DFT results

| compound | space group | theory | dip position in the reflection spectrum [nm] | R_min at the reflectivity dip [%] |
|---|---|---|---|---|
| Ca5PtGe2 | I4/mcm | r²SCAN | 620 | 31 |
| BaSr2Zn2Ga2 | R-3m | r²SCAN+rVV10 | 420 | 18 |
| Mn2NbAl | P4/mmm | r²SCAN | 570 | 48 |
| Ba2CuZn6Ga | R-3m | r²SCAN | 580 | 58 |
| V4GeC2P | P-6m2 | r²SCAN | 420 | 41 |
| Sc5Zn2Sn | I4/mcm | r²SCAN | 600 | 40 |
| Sc2ZnIn3 | Fmmm | r²SCAN | 480 | 49 |
| La3Co2Al3 | C2/m | r²SCAN | 510 | 51 |
| Ba3Ga2Al4 | C2/m | r²SCAN | 670 | 44 |
| Mn3Co | I4/mmm | r²SCAN | 660 | 51 |
| W2Ga2Al7 | C2/m | r²SCAN | 610 | 47 |
| TlSn2Br6 | C2/m | r²SCAN+rVV10 | 480 | 12 |
| LaGa2Al2 | P4/nmm | r²SCAN | 500 | 59 |
| Ca2Ni3ZnAs4 | P-4m2 | r²SCAN | 570 | 29 |
| La8CO4N3 | R-3m | r²SCAN | 560 | 9 |
| Ba3Fe2AlO9 | P-3m1 | r²SCAN+U | 570 | 18 |
| HfTa2 | P63/mmc | r²SCAN | 670 | 55 |
| BaCuSnP | P4/nmm | r²SCAN+rVV10 | 470 | 31 |
| CuAg2Zn | P4mm | r²SCAN | 400 | 33 |